Computed values

[r²SCAN] cubic Ca6O8Ti (Fm-3m, no. 225): band-gap shift per unit pressure = 7.4 meV/GPa, calculated dE_g/d ln V = -0.86 eV, calculated slope of the minimum direct gap vs. ln(V/V0) = -0.86 eV, K = 115 GPa
[r²SCAN+rVV10] orthorhombic As4Ba2Sr (Fdd2, no. 43): band-gap shift per unit pressure = -42.1 meV/GPa, calculated dE_g/d ln V = 1.61 eV, calculated slope of the minimum direct gap vs. ln(V/V0) = 1.61 eV, K = 38.3 GPa
[r²SCAN+U] monoclinic FeMgO6Si2 (C2/c, no. 15): band-gap shift per unit pressure = -7.5 meV/GPa, calculated dE_g/d ln V = 0.90 eV, calculated slope of the minimum direct gap vs. ln(V/V0) = 0.86 eV, d(log moment)/d(log volume) = 0.01, K = 120 GPa
[r²SCAN+rVV10] monoclinic C12H8CdN8 (C2/c, no. 15): band-gap shift per unit pressure = 52.1 meV/GPa, calculated dE_g/d ln V = -0.86 eV, calculated slope of the minimum direct gap vs. ln(V/V0) = -0.97 eV, K = 16.5 GPa
[r²SCAN+rVV10] orthorhombic GeSbTe (Pnna, no. 52): band-gap shift per unit pressure = -291 meV/GPa, calculated dE_g/d ln V = 6.27 eV, calculated slope of the minimum direct gap vs. ln(V/V0) = 3.56 eV, K = 21.5 GPa
[r²SCAN] orthorhombic Dy3GaO6 (Cmc21, no. 36) (remark: 4f levels left out): band-gap shift per unit pressure = 22.0 meV/GPa, calculated dE_g/d ln V = -3.44 eV, calculated slope of the minimum direct gap vs. ln(V/V0) = -3.92 eV, K = 156 GPa
[r²SCAN] Ca2VN3 (Cmce): band-gap shift per unit pressure = 6.3 meV/GPa, calculated dE_g/d ln V = -0.63 eV, calculated slope of the minimum direct gap vs. ln(V/V0) = -0.63 eV, K = 99.9 GPa
[r²SCAN] wurtz-stannite AgCd2GaS4: band-gap shift per unit pressure = 40.8 meV/GPa, calculated dE_g/d ln V = -2.56 eV, calculated slope of the minimum direct gap vs. ln(V/V0) = -2.56 eV, K = 62.8 GPa
[r²SCAN] monoclinic GeO5SrTi (P21/c, no. 14): band-gap shift per unit pressure = -5.8 meV/GPa, calculated dE_g/d ln V = 0.63 eV, K = 109 GPa
[r²SCAN] monoclinic ordered CaSe0.2S0.8 (C2/m, no. 12): band-gap shift per unit pressure = -40.1 meV/GPa, calculated dE_g/d ln V = 2.37 eV, calculated slope of the minimum direct gap vs. ln(V/V0) = 1.48 eV, K = 59.3 GPa
[r²SCAN+rVV10] C18H12N6O4Zn (C2): band-gap shift per unit pressure = -155 meV/GPa, calculated dE_g/d ln V = 2.40 eV, calculated slope of the minimum direct gap vs. ln(V/V0) = 2.27 eV, K = 15.5 GPa
[r²SCAN] hexagonal ordered BaMgGe0.5Si0.5 (P-6m2, no. 187): band-gap shift per unit pressure = -21.1 meV/GPa, calculated dE_g/d ln V = 0.74 eV, calculated slope of the minimum direct gap vs. ln(V/V0) = -1.56 eV, K = 34.8 GPa
[r²SCAN] MgZn2BeO4 (I-42m): band-gap shift per unit pressure = 21.2 meV/GPa, calculated dE_g/d ln V = -3.35 eV, calculated slope of the minimum direct gap vs. ln(V/V0) = -3.35 eV, K = 158 GPa
[r²SCAN] orthorhombic CsH2NO3S (Pnma, no. 62): band-gap shift per unit pressure = 232 meV/GPa, calculated dE_g/d ln V = -4.09 eV, calculated slope of the minimum direct gap vs. ln(V/V0) = -3.78 eV, K = 17.7 GPa
[r²SCAN+U] NaBi2FeO6 (R3): band-gap shift per unit pressure = 0.9 meV/GPa, calculated dE_g/d ln V = -0.09 eV, calculated slope of the minimum direct gap vs. ln(V/V0) = -0.60 eV, d(log moment)/d(log volume) = 0.02, K = 104 GPa
[r²SCAN+rVV10] rhombohedral AlSiTe (R-3m, no. 166): band-gap shift per unit pressure = -140 meV/GPa, calculated dE_g/d ln V = 4.22 eV, K = 30.1 GPa
[r²SCAN] tetragonal Bi2O4Sr (I41, no. 80): band-gap shift per unit pressure = -30.7 meV/GPa, calculated dE_g/d ln V = 1.56 eV, calculated slope of the minimum direct gap vs. ln(V/V0) = 1.40 eV, K = 50.7 GPa
[r²SCAN+rVV10] monoclinic C6H8Be2F6N4 (C2/c, no. 15): band-gap shift per unit pressure = -10.6 meV/GPa, calculated dE_g/d ln V = 0.27 eV, calculated slope of the minimum direct gap vs. ln(V/V0) = 0.44 eV, K = 25.6 GPa
[r²SCAN+U+rVV10] rhombohedral Br3Fe (R-3, no. 148): band-gap shift per unit pressure = -39.7 meV/GPa, calculated dE_g/d ln V = 0.69 eV, calculated slope of the minimum direct gap vs. ln(V/V0) = 1.01 eV, d(log moment)/d(log volume) = 0.07, K = 17.3 GPa
[r²SCAN] monoclinic Mo2S4V (C2/m, no. 12): band-gap shift per unit pressure = -29.3 meV/GPa, calculated dE_g/d ln V = 2.80 eV, calculated slope of the minimum direct gap vs. ln(V/V0) = 1.62 eV, d(log moment)/d(log volume) = 1.99, K = 95.5 GPa
[r²SCAN+rVV10] orthorhombic Cs2PtSe2 (Immm, no. 71): band-gap shift per unit pressure = 2.6 meV/GPa, calculated dE_g/d ln V = -0.08 eV, calculated slope of the minimum direct gap vs. ln(V/V0) = -1.38 eV, K = 31.4 GPa
[r²SCAN] monoclinic CaCrCuSe3 (P21/m, no. 11): band-gap shift per unit pressure = 47.5 meV/GPa, calculated dE_g/d ln V = -2.71 eV, calculated slope of the minimum direct gap vs. ln(V/V0) = 0.21 eV, d(log moment)/d(log volume) = 0.38, K = 57.0 GPa
[r²SCAN] orthorhombic CdGeLi2O4 (Pmn21, no. 31): band-gap shift per unit pressure = 19.4 meV/GPa, calculated dE_g/d ln V = -1.52 eV, calculated slope of the minimum direct gap vs. ln(V/V0) = -1.88 eV, K = 78.3 GPa
[r²SCAN] orthorhombic Ag5O4Si (Pnnm, no. 58): band-gap shift per unit pressure = -12.7 meV/GPa, calculated dE_g/d ln V = 1.23 eV, calculated slope of the minimum direct gap vs. ln(V/V0) = 0.55 eV, K = 97.2 GPa
[r²SCAN] BaSrLaBiO6 (Pc): band-gap shift per unit pressure = 59.8 meV/GPa, calculated dE_g/d ln V = -6.41 eV, calculated slope of the minimum direct gap vs. ln(V/V0) = -6.17 eV, K = 107 GPa
[r²SCAN] Li2CuO2 (C2/m): band-gap shift per unit pressure = 7.5 meV/GPa, calculated dE_g/d ln V = -0.66 eV, calculated slope of the minimum direct gap vs. ln(V/V0) = -0.57 eV, d(log moment)/d(log volume) = 0.04, K = 88.3 GPa
[r²SCAN+U] monoclinic Ba2LaO6W (P21/c, no. 14): band-gap shift per unit pressure = -7.5 meV/GPa, calculated dE_g/d ln V = 0.97 eV, d(log moment)/d(log volume) = 0.41, K = 128 GPa
[r²SCAN] orthorhombic AlCu2F6 (Pnnm, no. 58): band-gap shift per unit pressure = -8.5 meV/GPa, calculated dE_g/d ln V = 0.37 eV, calculated slope of the minimum direct gap vs. ln(V/V0) = 0.44 eV, d(log moment)/d(log volume) = 0.06, K = 42.9 GPa
[r²SCAN] monoclinic K2MoO3S (C2/m, no. 12): band-gap shift per unit pressure = -34.3 meV/GPa, calculated dE_g/d ln V = 0.87 eV, calculated slope of the minimum direct gap vs. ln(V/V0) = 1.17 eV, K = 25.3 GPa
[r²SCAN+rVV10] Pb3P2S8 (P213): band-gap shift per unit pressure = -59.1 meV/GPa, calculated dE_g/d ln V = 1.50 eV, calculated slope of the minimum direct gap vs. ln(V/V0) = 1.38 eV, K = 25.5 GPa
[r²SCAN] cubic Ca4O19Ru6 (I23, no. 197): band-gap shift per unit pressure = -15.5 meV/GPa, calculated dE_g/d ln V = 1.63 eV, calculated slope of the minimum direct gap vs. ln(V/V0) = 1.73 eV, d(log moment)/d(log volume) = 0.45, K = 105 GPa
[r²SCAN] cubic F3Ge (Fm-3m, no. 225): band-gap shift per unit pressure = -67.5 meV/GPa, calculated dE_g/d ln V = 4.69 eV, calculated slope of the minimum direct gap vs. ln(V/V0) = 4.50 eV, K = 69.5 GPa